First-principles data

1. h-BN (P63/mmc), Mg on B's site next to a vacancy of B: hybrid DFT (HSE06) (remark: Mg_B–v_B(-1) has rearranged away from the named sites; Mg_B–v_B can rearrange into a lower defect) μ_spin(q = -1) 1 μ_B
2. InGaZnO4 (P2/m), Al on Ga's site next to Al on Ga's site, an ordered alloy: hybrid DFT (HSE06) μ_spin(q = 0) 0 μ_B
3. theta-aluminum(III) oxide, hafnium-silicon pair (HfAl–SiAl): hybrid DFT (HSE06) μ_spin(q = +2) 0 μ_B, μ_spin(q = 0) 0 μ_B, μ_spin(q = -1) 1 μ_B, μ_spin(q = -2) 0 μ_B